Computed values

DFT-r2SCAN predicts that a randomly mixed alloy of Pt0.5Pd0.5Si (space group Pnma) has a formation energy of -0.61 eV/atom. DFT-PBEsol predicts that a neutral Ni vacancy (4-fold site) in PtNi5Se8 (space group I-4m2) (28-atom cell) has a density of states within about 0.4 eV of the Fermi level of 0.557 states/eV per atom. DFT-r2SCAN gives a neutral Sn self-interstitial in SnGe13 (space group P1) (28-atom cell) a largest shift of a host atom of 3.350 Å. r²SCAN+rVV10 predicts that Te4O9 (space group R-3) has a lattice thermal conductivity along a at 300 K by the Boltzmann equation in r2SCAN of 3.62 W/(m K), a lattice thermal conductivity along b at 300 K by the Boltzmann equation in r2SCAN of 3.62 W/(m K), a lattice thermal conductivity along c at 300 K by the Boltzmann equation in r2SCAN of 1.30 W/(m K), a free path beyond which half of the heat is carried at 300 K by the Boltzmann equation in r2SCAN of 37.5 nm, a mean lattice thermal conductivity with one isotope of each element at 300 K by the Boltzmann equation in r2SCAN of 2.86 W/(m K) and a share of the heat-carrying phonons' scattering that is by four-phonon collisions at 300 K by the Boltzmann equation in r2SCAN of 10.0 %. DFT-r2SCAN gives La3GaCrS7 (space group P6_3) a nearest neighbours (Ga–S) of 2.23 Å, a nearest neighbours (Cr–S) of 2.54 Å and a nearest neighbours (La–S) of 2.88 Å. DFT-r2SCAN predicts that La2RhPd2 (space group Amm2) has a plasma frequency of 3.76 eV, a rms Fermi velocity of 5.00 ×10⁵ m/s, a resistivity times mean free path of 18.5 ×10⁻¹⁶ Ω m², a lowest plasma frequency of 3.29 eV, a highest plasma frequency of 4.02 eV and a resistivity times mean free path along best axis of 15.7 ×10⁻¹⁶ Ω m². DFT-r2SCAN gives Y4Rh3Zn (space group P4/mmm) a unscreened plasma energy of free electrons of 4.90 eV, a lowest plasmon of 11.36 eV, a plasmonic quality −ε1/ε2 at 633 nm of 0.30, a sunlight absorbed by an opaque piece of 40 %, a daylight through a 10 nm film of 43 % and a width of hyperbolic range of 0.00 eV. DFT-HSE06 predicts that CrRu3 (space group P6_3/mmc) has a computed band gap of 0.00 eV. HSE06+SOC predicts that holes in SrTa2V2O11 (space group Cm) has a Seebeck coefficient at 600 K (doping 1e+18 per cm³) of 757 μV/K, a Seebeck coefficient at 600 K (doping 1e+19 per cm³) of 559 μV/K, a Seebeck coefficient at 600 K (doping 1e+20 per cm³) of 362 μV/K and a Seebeck coefficient at 600 K (doping 1e+21 per cm³) of 180 μV/K. r²SCAN+rVV10 predicts that AuSiTe (space group C2/m) has a states at the Fermi level of 0.29 per eV per atom. DFT-r2SCAN predicts that Ba2PtGa5 (space group Cmcm) has a plasma frequency of 2.79 eV, a rms Fermi velocity of 5.12 ×10⁵ m/s, a resistivity times mean free path of 34.5 ×10⁻¹⁶ Ω m², a lowest plasma frequency of 1.92 eV, a highest plasma frequency of 3.20 eV and a resistivity times mean free path along best axis of 24.7 ×10⁻¹⁶ Ω m². DFT-r2SCAN gives ZrFe3 (space group P6_3/mmc) a plasma frequency of 2.95 eV, a rms Fermi velocity of 3.08 ×10⁵ m/s, a resistivity times mean free path of 18.6 ×10⁻¹⁶ Ω m², a lowest plasma frequency of 2.92 eV, a highest plasma frequency of 2.96 eV and a resistivity times mean free path along best axis of 18.2 ×10⁻¹⁶ Ω m². r²SCAN+rVV10 predicts that CaS2O3·6H2O (space group P-1) has an electron density of states mass of 0.78 m_e, an effective density of conduction states at 300 K of 1.7e+19 per cm³, a distance to the next conduction band of 0.17 eV, a hole mass of 45 m_e, a hole density of states mass of 22 m_e and an effective density of valence states at 300 K of 2.6e+21 per cm³. DFT-r2SCAN predicts that Ta6Rh5Ir (space group Immm) has a colour CIELAB (L*) of 79, a colour CIELAB (a*) of -4, a colour CIELAB (b*) of -2 and a colour CIELAB (C*) of 5. r²SCAN+SOC gives p-type carriers in ordered Mg0.75Zn0.25Se (space group P-43m) a highest power factor over relaxation time (300 K) of 9.8 ×10¹⁰ W/(m K² s), a highest power factor over relaxation time (600 K) of 32 ×10¹⁰ W/(m K² s) and a highest power factor over relaxation time (900 K) of 56 ×10¹⁰ W/(m K² s). DFT-HSE06 gives gillespite I (BaFeSi4O10) an electronic permittivity of 2.56, a refractive index of 1.60, a birefringence of 0.009, a reflectance below the gap of 0.053 and an electronic polarisability of 18.8 Å³ per formula unit. In experiments on BaFeSi4O10 (P4/ncc), the refractive index is 1.62 (gillespite, at 589 nm, in the basal plane, synthetic) and the size of the birefringence is 0.002 (gillespite, single crystal, at 589 nm). DFT-r2SCAN gives Ti3Ru2Au (space group P4/mmm) a permittivity at 633 nm (ε1) of 7.1 and a permittivity at 633 nm (ε2) of 27. r²SCAN+rVV10 shifted to the HSE06 gap predicts that Rb3Ce3HfS8 (space group R-3m) has an onset of direct absorption at 10 per μm of 5.13 eV and a direct absorption at 589 nm of 0.00 per μm. r²SCAN+rVV10 gives C10H10N4 (space group P-1) a distance to the next valence band of 0.48 eV. r²SCAN+rVV10 and r²SCAN gives Ca3MgTe4 (space group P4/mmm) an electron Frohlich coupling of 2.72, an electron polaron binding of 49 meV, an electron polaron mass of 0.81 m_e, a hole Frohlich coupling of 2.73, a hole polaron binding of 49 meV and a hole polaron mass of 0.91 m_e. HISS predicts that BaRh2Sb2 (space group I4/mmm) has a volume of 24.3 Å³/atom. r²SCAN with HSE06 band edges gives Ru3Pb on amorphous SiO2 (remark: a learned potential made the glass; doubtful) a hole barrier of 5.065 eV. DFT-r2SCAN predicts that TiTaCu2Si4 (space group P4mm) has a states at the Fermi level per eV per atom of its element (Ti 3d) of 0.46, a states at the Fermi level per eV per atom of its element (Ta 5d) of 0.32, a states at the Fermi level per eV per atom of its element (Cu 3d) of 0.041 and a states at the Fermi level per eV per atom of its element (Si 3p) of 0.085. r²SCAN+D3(BJ) predicts that Bi4SSeTe4 (space group Pm) has a hole mass (harmonic mean over directions) of 0.399 m_e.